Computed values

According to r2SCAN, Ce2W9O27 [P2/m] has a cell volume V of 514.9 Å³ and a number of atoms in the cell of 38.

According to r2SCAN+rVV10, CuVF4 [I41md] has a cell volume V of 280.1 Å³ and a number of formula units Z of 4.

According to HSE06, VWO4 [Pbcn] has a cell volume V of 256.1 Å³ and a number of atoms in the cell of 24.

At the MACE-MPA-0 (machine-learned potential) level, SrCoO2 [P3121] shows a cell volume V (12 atoms) of 186.0 Å³.

According to r2SCAN, Y2PdSn2 [C2/m] has a cell volume V of 487.6 Å³ and a number of formula units Z of 4.

According to PET-OMat-S (machine-learned potential), fct CoPt has a cell volume V of 26.89 Å³ and a number of formula units Z of 1.

At the PBEsol level, Pd2Ni3GeSi3 [Amm2] shows a cell volume V of 230.4 Å³, a number of formula units Z of 2 and a volume per atom of 12.80 Å³.

At the CHGNet 0.3.0 (machine-learned potential) level, MoGeO4 [Pmmm] shows a cell volume V of 133.0 Å³ and a number of formula units Z of 2.